First-principles data

We ran HSE06 on the oxygen self-interstitial (O_i) in a-Ti33.33O66.67 (mean across sites) (remark: this method missed its lab check; a learned potential made the glass; only 1 of 6 sites gave a value) and found that its vertical trap level above the valence band edge for q = -1 → 0 is 0.01 eV and its E_CBM − ε_vert(-1→0) is 4.26 eV.
We ran HSE06 on substitutional cobalt on the silicon site (CoSi) in a-Si36.36N18.18O45.45 (mean across sites) (remark: this method missed its lab check in oxides; a learned potential made the glass; HSE06 spreads holes too much in silica; only 3 of 6 sites gave a value) and found that its vertical trap level above the valence band edge for q = -1 → 0 is 0.60 eV and its E_CBM − ε_vert(-1→0) is 5.15 eV.
We ran HSE06 on substitutional carbon on the nitrogen site (CN) in a-Al42.86N14.29O42.86 (mean across sites) (remark: this method missed its lab check in oxides; a learned potential made the glass; often inside a band) and found that its vertical trap level above the valence band edge for q = +1 → +2 is -0.35 eV and its E_CBM − ε_vert(+1→+2) is 4.90 eV.
When substitutional beryllium on the hafnium site (BeHf) in a-Hf33.33O66.67 (mean across sites) is calculated with HSE06 (remark: this method missed its lab check; a learned potential made the glass; only 2 of 6 sites gave a value), the vertical trap level above the valence band edge for q = -2 → -1 is 0.38 eV and the E_CBM − ε_vert(-2→-1) is 5.36 eV.